DFT results

CNTi2 (#123) | DFT-r2SCAN (remark: metallic, and in good metals electrons carry most of the heat) | electronic thermal conductivity from the Wiedemann–Franz law at 300 K 48 W/(m K) | Pugh ratio (K/G) 1.32 | speed of longitudinal sound waves 10.5 km/s | transverse elastic wave velocity v_t 6.43 km/s | v_m 7.10 km/s | Debye temperature (Θ_D) 989 K | minimum lattice thermal conductivity κ_min 2.8 W/(m K)